Simulation summary

TiRuPtSi2 in I-4m2 by GGA-PBEsol → volume of the unit cell (Z = 2) 149.2 Å³
Ba2LuPO6 in #225 by vdW-DF2 → unit-cell volume (Z = 4) 544.6 Å³